[DFT (r2SCAN)] trigonal BaTiTeO6 in P312 (remark: signs depend on the cell's orientation): electrons' part of the Pockels coefficient (r22) = -0.92 pm/V, electrons' part of the Pockels coefficient (r41) = 0.00 pm/V